DFT results

1. MnRhO4 [Cmmm]: r2SCAN+U formation energy -1.41 eV per atom
2. hafnium diphosphide [#11]: r2SCAN+rVV10 volume 16.3 Å³ per atom
3. Yb4Ge3O9F6 [Cmcm]: HSE06 calculated band gap 4.60 eV
4. Cd2Zn4S2TeSe3 [#8], ε_[001] = -2%, uniaxial: HSE06 lattice constant a 21.37 Å, lattice constant b 4.165 Å, lattice constant c 7.003 Å, density 5.138 g/cm³, mean distance to the nearest neighbour 2.444 Å, shortest distance from Se to its first shell of neighbours 2.448 Å
5. Hf4ZrS9Te [#156]: SCAN+rVV10 (remark: doubtful: it includes the strain energy of another functional's geometry) formation energy -1.73 eV per atom
6. hafnium zirconium lead arsenide (HfZr3Pb2As2) [#164], ordered, space group P-3m1, 0% unlike pairs: r2SCAN+rVV10+SOC density of states within about 0.4 eV of the Fermi level 0.662 states/eV per atom
7. Sr-Au-In compound Sr2Au4In3 [#64]: r2SCAN absorption of a small sphere in water (400 to 700 nm) 19 μm²/μm³, absorption of a small sphere in water (700 to 1350 nm) 3.1 μm²/μm³
8. Ba11Fe6O8(AsO3)2(AsO4)6 [#166]: r2SCAN+U gain of a non-collinear order over the lowest collinear one 25.0 meV per magnetic atom, gain of a non-collinear order with the crystal held 30.5 meV per magnetic atom, gain of the lowest order found, collinear or not, over the try's own 25.0 meV per magnetic atom, lead of the lowest order, collinear or not, over parallel spins 260 meV per magnetic atom
9. WTeSe on PbFI: r2SCAN+rVV10 with HSE06 band edges electron barrier from the lower sheet into the upper 0.293 eV
10. SrRh2Ga3 [P6/mmm]: r2SCAN colour CIELAB (L*) 71, colour CIELAB (a*) -2, colour CIELAB (b*) -2, colour CIELAB (C*) 3
11. europium indium fluoride (EuInF6) [#225]: r2SCAN calculated least direct gap 0.86 eV
12. Ca3SeO6 [R-3], holes: r2SCAN + spin-orbit coupling Seebeck coefficient at 600 K (doping 1e+18 per cm³) 823 μV/K, Seebeck coefficient at 600 K (doping 1e+19 per cm³) 625 μV/K, Seebeck coefficient at 600 K (doping 1e+20 per cm³) 426 μV/K, Seebeck coefficient at 600 K (doping 1e+21 per cm³) 230 μV/K
13. half-Heusler TiPtSn: r2SCAN mean on site force constant (Ti) 154 N/m, mean on site force constant (Pt) 203 N/m, mean on site force constant (Sn) 184 N/m
14. Zr3Ni4Sb2As2 [#121], electron carriers: r2SCAN + spin-orbit coupling (remark: The undoped crystal's own electrons and holes change the coefficient by 10 μV/K or more up to 10¹⁸ per cm³ at 600 K and up to 10¹⁹ at 900 K, and the second set's often at heavier doping and lower temperature too. Those values hang on the gap, and on giving electrons and holes the same relaxation time. r2SCAN usually makes a gap too narrow. HSE06 gives these bands a gap of 0.75 eV) highest power factor over relaxation time (300 K) 14 ×10¹⁰ W/(m K² s), highest power factor over relaxation time (600 K) 41 ×10¹⁰ W/(m K² s), highest power factor over relaxation time (900 K) 71 ×10¹⁰ W/(m K² s)
15. Li2ScMgSnSb [#160]: HSE06 volume 22.5 Å³ per atom
16. Ni-Al compound Ni3Al5 [#12], +3% (001) biaxial strain: v2-sregTM density of states within about 0.2 eV of the Fermi level 0.329 states/eV per atom